Computed values

Q: What does DFT-r2SCAN give for Y2Pt5Cu5 in Pmmm?
A: The energy above the ground-state hull is 23 meV/atom, the atomization energy per atom is 5.32 eV/atom, the DOS at the Fermi level is 0.32 per eV per atom, the Sommerfeld constant without mass enhancement is 9.0 mJ/(mol K²), the volumetric mass density is 12.53 g/cm^3 and the SOC-corrected formation energy is -0.619 eV/atom.

Task: estimate the DFT-r2SCAN result for Cu3Mg in P63/mmc, no. 194.
Answer: energy above the ground-state hull 57 meV/atom, atomization energy per atom 3.39 eV/atom, DOS at the Fermi level 0.25 per eV per atom, Sommerfeld constant without mass enhancement 2.32 mJ/(mol K²) and volumetric mass density 6.87 g/cm^3

Q: What does DFT-r2SCAN give for Mn5YGe3 in Cmcm, no. 63?
A: The energy above the ground-state hull is 60 meV/atom, the atomization energy per atom is 3.88 eV/atom, the DOS at the Fermi level is 0.59 per eV per atom, the Sommerfeld constant without mass enhancement is 12.60 mJ/(mol K²) and the volumetric mass density is 6.21 g/cm^3.

Q: What does DFT-r2SCAN give for Sc2Si in Pnma, no. 62?
A: The energy above the ground-state hull is 58 meV/atom, the atomization energy per atom is 4.90 eV/atom, the DOS at the Fermi level is 0.45 per eV per atom, the Sommerfeld constant without mass enhancement is 3.21 mJ/(mol K²) and the volumetric mass density is 3.19 g/cm^3.

Task: estimate the DFT-r2SCAN result for InGa2 in P63/mmc.
Answer: energy above the ground-state hull 120 meV/atom, atomization energy per atom 2.57 eV/atom, DOS at the Fermi level 0.40 per eV per atom, Sommerfeld constant without mass enhancement 2.85 mJ/(mol K²) and volumetric mass density 6.69 g/cm^3

Task: estimate the DFT-r2SCAN result for WNi3Pt12 in P4/mmm.
Answer: energy above the ground-state hull 40 meV/atom, atomization energy per atom 5.76 eV/atom, DOS at the Fermi level 1.00 per eV per atom, Sommerfeld constant without mass enhancement 37.9 mJ/(mol K²), volumetric mass density 19.26 g/cm^3 and SOC-corrected formation energy -0.121 eV/atom

Task: estimate the DFT-r2SCAN result for FeMn5Ta6 in Immm, no. 71.
Answer: energy above the ground-state hull 21 meV/atom, atomization energy per atom 5.82 eV/atom, DOS at the Fermi level 0.45 per eV per atom, Sommerfeld constant without mass enhancement 12.8 mJ/(mol K²), volumetric mass density 13.87 g/cm^3 and SOC-corrected formation energy -0.117 eV/atom

Task: estimate the r2SCAN+rVV10 result for SnSb2Te3 in P-3m1, no. 164.
Answer: energy above the ground-state hull 23 meV/atom, atomization energy per atom 2.91 eV/atom, DOS at the Fermi level 0.50 per eV per atom, Sommerfeld constant without mass enhancement 7.02 mJ/(mol K²), volumetric mass density 6.47 g/cm^3 and SOC-corrected formation energy -0.140 eV/atom

Q: What does DFT-r2SCAN give for Sn3Rh4Ge in Pm, no. 6?
A: The energy above the ground-state hull is 40 meV/atom, the atomization energy per atom is 4.91 eV/atom, the DOS at the Fermi level is 0.39 per eV per atom, the Sommerfeld constant without mass enhancement is 7.28 mJ/(mol K²), the volumetric mass density is 9.73 g/cm^3 and the SOC-corrected formation energy is -0.476 eV/atom.

Task: estimate the DFT-r2SCAN result for Am2ThO6 in P-3m1, no. 164.
Answer: energy above the ground-state hull 27 meV/atom, atomization energy per atom 6.49 eV/atom, DOS at the Fermi level 0.57 per eV per atom, Sommerfeld constant without mass enhancement 12.06 mJ/(mol K²), volumetric mass density 11.06 g/cm^3 and SOC-corrected formation energy -3.512 eV/atom

Q: What does DFT-r2SCAN give for BaMgRhIn3 in Pmma?
A: The energy above the ground-state hull is 42 meV/atom, the atomization energy per atom is 3.27 eV/atom, the DOS at the Fermi level is 0.58 per eV per atom, the Sommerfeld constant without mass enhancement is 8.16 mJ/(mol K²) and the volumetric mass density is 6.70 g/cm^3.

Q: What does r2SCAN+U give for Pu7PBr12 in R-3, no. 148?
A: The energy above the ground-state hull is 0.0 meV/atom, the DOS at the Fermi level is 0.80 per eV per atom, the Sommerfeld constant without mass enhancement is 37.6 mJ/(mol K²), the volumetric mass density is 6.42 g/cm^3 and the DOS at EF with SOC is 0.76 per eV per atom.

Task: estimate the DFT-r2SCAN result for IrRhMgGe in F-43m, no. 216.
Answer: energy above the ground-state hull 37 meV/atom, atomization energy per atom 5.04 eV/atom, DOS at the Fermi level 0.38 per eV per atom, Sommerfeld constant without mass enhancement 3.56 mJ/(mol K²), volumetric mass density 11.65 g/cm^3 and SOC-corrected formation energy -0.482 eV/atom

Task: estimate the DFT-r2SCAN result for VMn3Co4 in I4/mmm.
Answer: energy above the ground-state hull 0.0 meV/atom, atomization energy per atom 4.38 eV/atom, DOS at the Fermi level 0.20 per eV per atom, Sommerfeld constant without mass enhancement 3.68 mJ/(mol K²) and volumetric mass density 7.92 g/cm^3

Task: estimate the DFT-r2SCAN result for Zr3MgO in Pm-3m, no. 221.
Answer: energy above the ground-state hull 114 meV/atom, atomization energy per atom 5.43 eV/atom, DOS at the Fermi level 0.79 per eV per atom, Sommerfeld constant without mass enhancement 9.30 mJ/(mol K²) and volumetric mass density 5.70 g/cm^3

Q: What does DFT-r2SCAN give for CoFe3La2Si4 in P-4m2, no. 115?
A: The energy above the ground-state hull is 38 meV/atom, the atomization energy per atom is 5.04 eV/atom, the DOS at the Fermi level is 0.50 per eV per atom, the Sommerfeld constant without mass enhancement is 11.8 mJ/(mol K²) and the volumetric mass density is 6.07 g/cm^3.